Calculated properties

| compound | space group | theory | Bader charge on O [e] |
|---|---|---|---|
| Li9MoTc7O32 | Amm2 | r2SCAN meta-GGA | -0.92 |